First-principles data

CrTaGe (P-62m, hexagonal)
functional: DFT-PBEsol
volume of the conventional unit cell (9 atoms): 128.1 Å³

Sr2PdO4 (Cmmm)
functional: DFT (r2SCAN)
cell volume V: 233.8 Å³
number of atoms in the cell: 14

TiNb2Ca3O9 (P-3m1, trigonal)
functional: MACE-MPA-0 (machine-learned potential)
unit cell volume: 191.1 Å³
number of formula units Z: 1
volume per atom: 12.74 Å³

Ni6CrSb (P4/mmm, tetragonal)
functional: DFT (r2SCAN)
unit cell volume: 94.33 Å³
number of atoms in the cell: 8

BiLa9P6S2 (P-3m1, trigonal)
functional: DFT (r2SCAN)
unit cell volume (18 atoms): 508.5 Å³
volume per atom: 28.25 Å³

AuLa2LiO2S2 (P-4m2, tetragonal)
functional: DFT (r2SCAN)
unit-cell volume (8 atoms): 144.1 Å³
volume per atom: 18.01 Å³

YCu4Ga6 (P-6m2)
functional: DFT (r2SCAN)
unit-cell volume: 170.2 Å³
number of atoms in the cell: 11

Nb8V2Tc4O7 (P4/mmm)
functional: DFT (r2SCAN)
unit-cell volume (42 atoms): 547.3 Å³

PrMn2Ge2 (I4/mmm)
functional: DFT (r2SCAN)
unit cell volume: 192.7 Å³
number of formula units Z: 2

ZnCa3N2O (P4/mmm, tetragonal)
functional: vdW-DF2
unit cell volume: 114.4 Å³
number of atoms in the cell: 7

Ga3Au4MgCa2 (P-4m2, tetragonal)
functional: PET-OMat-S (machine-learned potential)
unit cell volume (10 atoms): 213.8 Å³

Zn6Ru (Pm-3, cubic)
functional: DFT (r2SCAN)
unit cell volume: 108.8 Å³
number of formula units Z: 1
volume per atom: 15.54 Å³

CsMn2SbBr2 (P-42m)
functional: DFT (r2SCAN)
unit cell volume (Z = 12): 2432 Å³

LaSbO3 (Pnma, orthorhombic)
functional: hybrid DFT (HSE06)
unit cell volume: 333.2 Å³
number of formula units Z: 4

ZnHg2PbTe4 (R3m, rhombohedral)
functional: DFT-PBEsol
conventional cell volume (hexagonal axes): 847.3 Å³
number of atoms in the cell: 24
volume per atom: 35.30 Å³

AuPdV3 (Fmm2, orthorhombic)
functional: hybrid DFT (HSE06)
conventional cell volume: 284.2 Å³
number of atoms in the cell: 20

CaLu2O4 (Fd-3m)
functional: DFT (r2SCAN)
unit cell volume (Z = 8): 837.2 Å³
volume per atom: 14.95 Å³

Tl2PbSiTe4 (I-42m)
functional: r2SCAN+rVV10
cell volume V (16 atoms): 529.3 Å³
volume per atom: 33.08 Å³

ordered BaGa2.5Al1.5 (Ibam, orthorhombic)
functional: DFT (r2SCAN)
conventional cell volume (40 atoms): 906.8 Å³

CuYAs (P6_3/mmc, hexagonal)
functional: PET-OMAD-S (machine-learned potential)
unit cell volume (Z = 2): 110.7 Å³

SnTaSr2O6 (P4/mmm, tetragonal)
functional: DFT-PBE
cell volume (10 atoms): 142.9 Å³

Zr3C (C2/m, monoclinic)
functional: vdW-DF3-opt2
volume of the unit cell: 150.8 Å³
number of formula units Z: 2

In2ScTmTe4 (P2/m, monoclinic)
functional: r2SCAN+rVV10
unit cell volume: 249.9 Å³
number of formula units Z: 1

In2GaN3 (P-3m1, trigonal)
functional: PET-OMAD-S (machine-learned potential)
volume of the conventional unit cell: 69.19 Å³
number of atoms in the cell: 6